DFT results

MACE-MPA-0 (machine-learned potential) run on Sr2Ir2AlSi (space group P4mm), -4.5% biaxial strain in the (001) plane, other dimensions held finished: lowest optical phonon at the zone centre (negative if imaginary) = 96.61 cm⁻¹
PBEsol run on MnNb6O4 (space group P4/mmm) finished: volume = 13.0 Å³ per atom